Crystal, Theory, Remark, Result
"melt-quenched amorphous zirconium tantalum silicon oxide (Ta/(Zr+Ta+Si) = 0.09, Si/(Zr+Ta+Si) = 0.06)", r2SCAN+rVV10, a learned potential made the glass, harmonic heat capacity at 500 K 0.524 J/g·K; harmonic heat capacity at 600 K 0.542 J/g·K
"a-Fe–Y–B (67 at.% Fe, 18 at.% Y and 15 at.% B)", DFT-r2SCAN, a learned potential made the glass, harmonic heat capacity at 100 K 0.239 J/g·K; harmonic heat capacity at 150 K 0.317 J/g·K; harmonic heat capacity at 200 K 0.361 J/g·K; harmonic heat capacity at 250 K 0.388 J/g·K; harmonic heat capacity at 300 K 0.405 J/g·K; harmonic heat capacity at 400 K 0.425 J/g·K